Computed values

MgB3O3(OH)5·5H2O (P-1), (001) surface; r2SCAN+rVV10; VBM depth below vacuum 6.16 eV